DFT results

| Formula | Symmetry | System | Theory | Remark | Highest Γ-point phonon frequency [1/cm] |
|---|---|---|---|---|---|
| Al6 Nb1 Ti4 W1 | C2/m | - | GGA-PBEsol | without LO-TO splitting | 346 |
| Bi2CoRuO8 | Cmmm | - | r2SCAN+U | without LO-TO splitting | 643 |
| MgZn4S5 | I-4m2 | - | r2SCAN meta-GGA | without LO-TO splitting | 411 |
| 1T-TaSe₂ | P3̄m1 | under uniaxial strain of +1.6% in the [112̄0] direction | r2SCAN+D3(BJ) | without LO-TO splitting | 266 |
| CdBiSbTe | R3m | on the lattice of CdInSbTe | PET-OMat-S (machine-learned potential) | without LO-TO splitting | 165 |
| Al2 B1 P4 Y1 | Imm2 | - | MACE-MPA-0 (machine-learned potential) | without LO-TO splitting | 875 |
| Ag1 Al1 Mg2 Se4 | I4̄2m | - | BEEF-vdW | without LO-TO splitting | 341 |
| Si4 Ti1 W1 | C2/m | - | PET-OMat-S (machine-learned potential) | without LO-TO splitting | 429 |